Calculated properties

With DFT-r2SCAN, we obtain for ordered Zn0.25Cd0.75S0.25Te0.75 (space group R3m) an energy of formation of -0.59 eV per atom.

With DFT-r2SCAN, we obtain for neutral V_P in arsenopyrite-type rhodium diphosphide (space group P21/c) (in the phosphorus-rich limit, 4e position at fractional coordinates 0.34, 0.62, 0.13) a defect formation energy of 3.25 eV.

With r2SCAN with HSE06 band edges, we obtain for V_O in BiLuO3 (space group Pnma) (Wyckoff 8d, x = 0.18, y = 0.56, z = 0.67, optimal growth conditions for forming this defect) (remark: further charges may be stable) a formation energy with Fermi level at valence band top (charge +2) of -1.50 eV, a formation energy with Fermi level at valence band top (charge +1) of 0.64 eV and a formation energy with Fermi level at valence band top (charge 0) of 2.64 eV.

With DFT-r2SCAN, we obtain for AlCu2NiS4 (space group C2) a field gradient Vzz (Ni) of 5.51 ×10²¹ V/m², a field gradient's asymmetry (Ni) of 0.45, a quadrupole coupling size (Ni) of 21.6 MHz and a highest NQR line (Ni) of 11.1 MHz.

Calculations on CaV2O6 (calcium metavanadate) (space group Pbcn) with DFT-HSE06 yield a net moment of 0.00 μB per atom.

With rev-vdW-DF2, we obtain for P_S (next to 3 Bi) in Bi3S3SbTe3 (space group Cm) (sublattice concentration 1/9) (remark: doubtful) a net spin moment of the cell of 0.001 μB and a largest spin moment on one atom of 0.000 μB.

With DFT-HSE06, we obtain for a (001) slab of CoTeO3 (cobalt(II) tellurite) (space group Pnma) (slab thickness = 5.3 Å) (remark: not the ground state) a computed band gap of 3.38 eV.

Calculations on V_Hg in wurtzite-stannite Ag2HgSe4Sn with r2SCAN+rVV10 with HSE06 band edges yield a transition level above valence band (0/-1) of 0.17 eV, a transition level below conduction band (0/-1) of 0.26 eV, a transition level above valence band (-1/-2) of 0.21 eV and a transition level below conduction band (-1/-2) of 0.22 eV.

Calculations on CeO6Ti2 (space group C2/c) with DFT-r2SCAN yield a rms displacement along one axis at 298 K (Ce) of 0.076 Å, a rms displacement along one axis at 298 K (Ti) of 0.073 Å and a rms displacement along one axis at 298 K (O) of 0.083 Å.

With r2SCAN with HSE06 band edges, we obtain for Al_Mg in CaMgSe2 (space group R-3m) a unpaired electrons (charge +1) of 0.00, a unpaired electrons (charge 0) of 1 and a unpaired electrons (charge -1) of 0.00.

With PET-OMat-S (machine-learned potential), we obtain for CoSiV (space group F-43m) a lowest optical phonon at the zone centre (negative if imaginary) of 295.8 cm⁻¹, a mean lattice thermal conductivity at 300 K of 44.82 W/(m K) and a mean lattice thermal conductivity at 300 K with a single isotope of each element of 45.33 W/(m K).

With r2SCAN+rVV10, we obtain for InGaN2(100) (Pmc21) [wurtzite (11-20)] grown on Bi2Al4O9(100) (Pbam) a work of separation of 0.78 J/m², a shortest distance across of 2.22 Å and an interface dipole of 0.92 eV.

With r2SCAN+rVV10, we obtain for a (010) slab of Ga3N3OZn (space group P1) a surface semilocal electron affinity of 4.07 eV and a surface semilocal ionisation energy of 5.74 eV.

Calculations on BiMg4Pd15 (space group P4/mmm) with DFT-r2SCAN yield a unscreened plasma energy of free electrons of 3.92 eV, a least unscreened plasma energy over polarisations of 3.58 eV, a plasmonic quality −ε1/ε2 at 633 nm of 0.27, a sunlight absorbed by an opaque piece of 35 %, a daylight through a 10 nm film of 21 % and a width of hyperbolic range of 0.00 eV.

Calculations on Rh2Y4Zn (space group P4/mmm) with DFT-r2SCAN yield an energy of formation of -0.58 eV per atom.

With r2SCAN+rVV10, we obtain for C8H14INO2Si (space group P21) an elastic constant (C46) of -0.1 GPa.